First-principles data

We ran DFT (r2SCAN) on V₃GeN [Cmcm, #63] and found that its real part of the dielectric function at 633 nm is -5.2 and its absorptive part ε2 of the complex permittivity for 633 nm light is 26.

We ran DFT (r2SCAN) on SrMgNi₄ [F4̄3m, #216] and found that its real part of the dielectric function at 633 nm is -8.1 and its absorptive part ε2 of the complex permittivity for 633 nm light is 17.

When Sr₄Mg₃Ag₂ [C2/m, #12] is calculated with DFT (r2SCAN), the real part of the dielectric function at 633 nm is -11 and the absorptive part ε2 of the complex permittivity for 633 nm light is 8.0.

When MgPdCu4 [F-43m] is calculated with DFT (r2SCAN), the real part of the dielectric function at 633 nm is -9.3 and the absorptive part ε2 of the complex permittivity for 633 nm light is 19.